Simulation summary

HSE gives Cs2CeY2S6 (C2/m) a theoretical bandgap of 2.59 eV.